Simulation summary

Q: What does r²SCAN give for PtNiCa2P2 (space group Pmc2_1)?
A: The Ca 3d partial density of states at the Fermi level per eV per Ca atom is 0.052, the Ni 3d partial density of states at the Fermi level per eV per Ni atom is 0.22, the Pt 5d partial density of states at the Fermi level per eV per Pt atom is 0.057 and the P 3p partial density of states at the Fermi level per eV per P atom is 0.090.

Q: What does r²SCAN give for ZrTi2Au (space group P42/mmc)?
A: The Zr 4d partial density of states at the Fermi level per eV per Zr atom is 0.70, the Ti 3d partial density of states at the Fermi level per eV per Ti atom is 1.06 and the Au 5d partial density of states at the Fermi level per eV per Au atom is 0.096.